compound, theory, remark, result
Hf₀.₅₅Ti₀.₄₅O₂ glass, r2SCAN+rVV10, a learned potential made the glass, harmonic heat capacity (500 K) 0.436 J/(g K); harmonic heat capacity (600 K) 0.452 J/(g K)
Al₀.₆₂Lu₀.₃₈O₁.₅ glass, r2SCAN+rVV10, a learned potential made the glass, harmonic heat capacity (500 K) 0.502 J/(g K); harmonic heat capacity (600 K) 0.524 J/(g K)
Al₀.₅₈Si₀.₃₅Ba₀.₀₇O₁.₆₄ glass, r2SCAN+rVV10, a learned potential made the glass, harmonic heat capacity (500 K) 0.876 J/(g K); harmonic heat capacity (600 K) 0.926 J/(g K)
amorphous Hf62Zr38 oxynitride with 47% N, r2SCAN+rVV10, a learned potential made the glass, harmonic heat capacity (500 K) 0.344 J/(g K); harmonic heat capacity (600 K) 0.355 J/(g K)
"C-Si-N-H glass (29 at.% Si, 26 at.% N and 13 at.% H, balance C, mass density 2.337 g cm⁻³)", r2SCAN+rVV10, a learned potential made the glass, harmonic heat capacity (500 K) 1.12 J/(g K); harmonic heat capacity (600 K) 1.21 J/(g K)
amorphous Y39Hf31Al30 oxide, r2SCAN+rVV10, a learned potential made the glass, harmonic heat capacity (500 K) 0.471 J/(g K); harmonic heat capacity (600 K) 0.488 J/(g K)
Sb₀.₂₈Se₀.₅₂S₀.₂ glass, r2SCAN+rVV10, a learned potential made the glass, harmonic heat capacity (500 K) 0.300 J/(g K); harmonic heat capacity (600 K) 0.302 J/(g K)
Si₀.₂₉Se₀.₇₁ glass, r2SCAN+rVV10, a learned potential made the glass, harmonic heat capacity (100 K) 0.224 J/(g K); harmonic heat capacity (150 K) 0.277 J/(g K); harmonic heat capacity (200 K) 0.311 J/(g K); harmonic heat capacity (250 K) 0.333 J/(g K); harmonic heat capacity (300 K) 0.347 J/(g K); harmonic heat capacity (400 K) 0.364 J/(g K)